Q: What does r2SCAN meta-GGA give for Zr2AuZn2Al3 intermetallic (Fmm2)?
A: The volume of the unit cell is 1090 Å³ and the number of formula units Z is 8.

Task: estimate the r2SCAN-L result for CaC2 (I4/mmm).
Answer: volume of the conventional unit cell 93.84 Å³, number of atoms in the cell 6 and volume per atom 15.64 Å³

Task: estimate the r2SCAN meta-GGA result for Hf3NbAl2C2 (hafnium niobium aluminum carbide) (P3m1).
Answer: unit-cell volume 127.7 Å³, number of atoms in the cell 8 and volume per atom 15.96 Å³

Q: What does r2SCAN+D4 give for Y2Cu2O2(OH)SeS (R3m)?
A: The volume of the conventional unit cell (hexagonal axes, 60 atoms) is 882.6 Å³.